Calculations on Hf9Mo4Ni (space group P63/mmc) with r²SCAN yield an E_form of -0.18 eV/atom.

Calculations on corderoite (Hg₃S₂Cl₂) (space group I2₁3, #199) with r²SCAN yield an E_form of -0.54 eV/atom.

With LDA, we obtain for AgGaTe2 (space group I-42d) an E_form of -0.22 eV/atom. When AgGaTe2 (I-42d) is measured, the formation enthalpy is -140.2 kJ/mol.

Calculations on CuAuBr₄ (space group P1, #1) with r²SCAN+D4 yield an E_form of -0.27 eV/atom.

With r²SCAN+U, we obtain for Ba₂NiTeO₆ (space group P3̄m1, #164) an E_form of -2.12 eV/atom.

Calculations on Na2Pb2Ge2O7 (space group P-3) with r²SCAN yield an E_form of -1.73 eV/atom.

Calculations on V₂IrB₂ (space group Immm, #71) with r²SCAN yield an E_form of -0.65 eV/atom.

Calculations on LiInHPO3 (space group C2) with r²SCAN+rVV10 yield an E_form of -1.77 eV/atom.

Calculations on Li5NCl2 (space group R-3m) with r²SCAN yield an E_form of -1.27 eV/atom.

With vdW-DF-cx, we obtain for PdPtTe₂ (space group R3m, #160) an E_form of -0.28 eV/atom.

Calculations on Ta₃N₄H (space group R3̄m, #166) with r²SCAN+rVV10 yield an E_form of -0.95 eV/atom.

Calculations on YScNi (space group P4/mbm, #127) with r²SCAN yield an E_form of -0.19 eV/atom.

Calculations on Ni₂Cu₇Zn₇Al₃ (space group R3m, #160) with r²SCAN yield an E_form of -0.23 eV/atom.

Calculations on CaYAsTe (space group P2₁/m, #11) with PBE yield an E_form of -1.52 eV/atom.

Calculations on CsPaO₃ (space group Pm3̄m, #221) with HSE06 yield an E_form of -3.16 eV/atom.

With PBE, we obtain for LiUCoIr₅ (space group P4/mmm, #123) an E_form of -0.32 eV/atom.